{"formula": "Sr3IrAg", "sg": "C2/m", "xc": "r2SCAN meta-GGA", "energy above the convex hull [meV per atom]": 57, "E_coh [eV atom⁻¹]": 3.29, "Fermi-level density of states [per eV per atom]": 0.54, "γ_bare [mJ/(mol K²)]": 6.30, "ρ [g/cm3]": 5.38, "ΔHf (incl. SOC) [eV atom⁻¹]": -0.212}
{"formula": "tetragonal Fe2 Ir1 Pd1", "sg": "P4/mmm, #123", "xc": "r2SCAN meta-GGA", "energy above the convex hull [meV per atom]": 13, "E_coh [eV atom⁻¹]": 5.30, "Fermi-level density of states [per eV per atom]": 0.65, "γ_bare [mJ/(mol K²)]": 6.08, "ρ [g/cm3]": 12.56, "ΔHf (incl. SOC) [eV atom⁻¹]": -0.160}
{"formula": "tetragonal Ag3 Ge1 S4", "sg": "I-42m, #121", "xc": "r2SCAN meta-GGA", "energy above the convex hull [meV per atom]": 32, "E_coh [eV atom⁻¹]": 3.26, "Fermi-level density of states [per eV per atom]": 0.95, "γ_bare [mJ/(mol K²)]": 17.92, "ρ [g/cm3]": 4.87}
{"formula": "rhombohedral ordered SnTe0.5S0.5", "sg": "R-3m, #166", "xc": "r²SCAN+rVV10", "energy above the convex hull [meV per atom]": 70, "E_coh [eV atom⁻¹]": 3.46, "Fermi-level density of states [per eV per atom]": 0.008, "γ_bare [mJ/(mol K²)]": 0.036, "ρ [g/cm3]": 5.95, "ΔHf (incl. SOC) [eV atom⁻¹]": -0.320}
{"formula": "rhombohedral Pd1 Pt8 Sr3", "sg": "R-3m, #166", "xc": "r2SCAN meta-GGA", "energy above the convex hull [meV per atom]": 37, "E_coh [eV atom⁻¹]": 5.32, "Fermi-level density of states [per eV per atom]": 0.60, "γ_bare [mJ/(mol K²)]": 17.0, "ρ [g/cm3]": 13.83, "ΔHf (incl. SOC) [eV atom⁻¹]": -0.717}
{"formula": "Sc6MgZn5", "sg": "Immm", "xc": "r2SCAN meta-GGA", "energy above the convex hull [meV per atom]": 12, "E_coh [eV atom⁻¹]": 3.10, "Fermi-level density of states [per eV per atom]": 0.77, "γ_bare [mJ/(mol K²)]": 21.7, "ρ [g/cm3]": 4.49}
{"formula": "hexagonal Hf1 Ni3", "sg": "P63/mmc, #194", "xc": "r2SCAN meta-GGA", "energy above the convex hull [meV per atom]": 11, "E_coh [eV atom⁻¹]": 5.57, "Fermi-level density of states [per eV per atom]": 0.27, "γ_bare [mJ/(mol K²)]": 2.56, "ρ [g/cm3]": 11.7, "ΔHf (incl. SOC) [eV atom⁻¹]": -0.496}
{"formula": "orthorhombic Ca4 Ga3 Zn1", "sg": "Pmm2, #25", "xc": "r2SCAN meta-GGA", "energy above the convex hull [meV per atom]": 18, "E_coh [eV atom⁻¹]": 2.75, "Fermi-level density of states [per eV per atom]": 0.52, "γ_bare [mJ/(mol K²)]": 9.76, "ρ [g/cm3]": 3.50}
{"formula": "rhombohedral H6 Li4 Rh1", "sg": "R-3c, #167", "xc": "r2SCAN meta-GGA", "energy above the convex hull [meV per atom]": 36, "E_coh [eV atom⁻¹]": 2.78, "Fermi-level density of states [per eV per atom]": 0.19, "γ_bare [mJ/(mol K²)]": 5.0, "ρ [g/cm3]": 2.40}
{"formula": "tetragonal Co1 Ru1 Si2 Sr2", "sg": "P-4m2, #115", "xc": "r²SCAN+rVV10", "energy above the convex hull [meV per atom]": 21, "E_coh [eV atom⁻¹]": 4.71, "Fermi-level density of states [per eV per atom]": 0.48, "γ_bare [mJ/(mol K²)]": 6.84, "ρ [g/cm3]": 4.58}
{"formula": "tetragonal Mn2 Pd1 Zr3", "sg": "P4/mmm, #123", "xc": "r2SCAN meta-GGA", "energy above the convex hull [meV per atom]": 94, "E_coh [eV atom⁻¹]": 4.84, "Fermi-level density of states [per eV per atom]": 0.74, "γ_bare [mJ/(mol K²)]": 10.44, "ρ [g/cm3]": 7.21}
{"formula": "orthorhombic Cu2 Ga9 Sc3", "sg": "Immm, #71", "xc": "r2SCAN meta-GGA", "energy above the convex hull [meV per atom]": 26, "E_coh [eV atom⁻¹]": 3.68, "Fermi-level density of states [per eV per atom]": 0.38, "γ_bare [mJ/(mol K²)]": 12.6, "ρ [g/cm3]": 6.43}